{"formula": "cubic BP", "xc": "Meep, on r2SCAN with the gap of HSE06", "extinction ratio of the wire-grid polarizer at 365 nm [dB]": 0.7, "wire-grid pass-axis transmission (365 nm) [%]": 96}